First-principles data

Sc₅Sb₄S (space group I4/mmm, #139) by r²SCAN => cell volume V 479.4 Å³, number of formula units Z 2
KI (space group Fm3̄m, #225) by PBE => cell volume V 370.4 Å³, number of atoms in the cell 8, volume per atom 46.30 Å³
BaCaZr₂O₆ (space group Imm2, #44) by PBE => cell volume V 284.0 Å³, number of atoms in the cell 20
CsIr2Ga2 (space group I4/mmm) by r²SCAN => cell volume V 206.9 Å³, number of atoms in the cell 10
rock-salt MgS (space group Fm-3m) by r2SCAN+D3 => cell volume V 138.2 Å³, number of atoms in the cell 8
Pt₃Ni₃GeSi₅ (space group Pm, #6) by PBEsol => cell volume V 157.8 Å³, number of atoms in the cell 12, volume per atom 13.15 Å³
In7Sn2 (space group P-31m) by HSE12s+SOC => cell volume V 240.7 Å³, number of atoms in the cell 9
TiAg2Al3 (space group Pm) by optPBE-vdW => cell volume V 101.4 Å³, number of formula units Z 1, volume per atom 16.90 Å³
Hf₂ZrNbO₈ (space group Pmm2, #25) by PBEsol => cell volume V 129.2 Å³, number of formula units Z 1
Ga₅P₄As (space group I4̄, #82) by r²SCAN => cell volume V (20 atoms) 414.3 Å³
Nb₈Pd (space group I4/mmm, #139) by r²SCAN => cell volume V 318.1 Å³, number of atoms in the cell 18
AlVO₄ (space group Cmcm, #63) by HSE06 => cell volume V 258.5 Å³, number of atoms in the cell 24
CsNa2Bi (space group Fm-3m) by SCAN => cell volume V (Z = 4) 548.5 Å³
BeTe (space group F-43m) by AM05 => cell volume V (Z = 4) 177.4 Å³, volume per atom 22.17 Å³
Be2SnZn2Te5 (space group Imm2) by MACE-MPA-0 (machine-learned potential) => cell volume V 583.3 Å³, number of atoms in the cell 20, volume per atom 29.17 Å³
Al₂AsSb (space group R3m, #160) by PET-OMat-S (machine-learned potential) => cell volume V (hexagonal axes, 12 atoms) 321.7 Å³
BaSrHf₂O₆ (space group Amm2, #38) by r²SCAN (remark: doubtful) => cell volume V 282.7 Å³, number of formula units Z 2
EuOs₂Si₂ (space group I4/mmm, #139) by r²SCAN => cell volume V (10 atoms) 174.0 Å³
tetragonal gamma-LiAlO₂ by AM05 => cell volume V (16 atoms) 169.3 Å³, volume per atom 10.58 Å³
NaReO4 (space group P-1) by PBE => cell volume V 296.2 Å³, number of formula units Z 2
Sc₃NiGa₃Si₂ (space group P6̄2m, #189) by r²SCAN => cell volume V (Z = 1) 145.8 Å³
MgCdZn₂Se₄ (space group Amm2, #38) by r²SCAN => cell volume V 401.1 Å³, number of formula units Z 2, volume per atom 25.07 Å³
delafossite CuInO₂ (space group R3̄m, #166) by PET-MAD-S 1.6 (machine-learned potential) => cell volume V (hexagonal axes, Z = 3) 163.8 Å³, volume per atom 13.65 Å³
Mo₃WN₄ (space group P6̄m2, #187) by r²SCAN => cell volume V 80.92 Å³, number of formula units Z 1